HSE06+SOC predicts that n-type carriers in Sn₂Sb₂Te₄S in P3̄m1, No. 164 has a thermoelectric power at 900 K and a carrier density of 1e+19 cm⁻³ of -160 μV K⁻¹ and a thermoelectric power at 900 K and a carrier density of 1e+20 cm⁻³ of -208 μV K⁻¹.
DFT-r2SCAN gives ScMoO₂ in P1̄, No. 2 a mass density of 5.61 g/cm³, a signed distance to the hull of all other phases (positive above) of 97 meV/atom, an atomization energy per atom of 6.54 eV/atom and a N(EF) of 0.18 per eV per atom.
r2SCAN+rVV10 predicts that La₂Si₂O₇(011) on top of GaAs(110) has a work of separation (WoS) of 0.614 J/m², a shortest interfacial contact distance of 1.98 Å and an interfacial dipole energy of -1.19 eV.
PBEsol+DMFT predicts that Ti₆W₅Al in Immm, No. 71 (-1.5% [100] uniaxial strain) has a largest long-lived d-shell local moment in the paramagnetic state of 0.124 Bohr magnetons, a maximum short-time (τ = 0) d-shell moment of 1.603 Bohr magnetons and a quasiparticle mass renormalization of 1.072.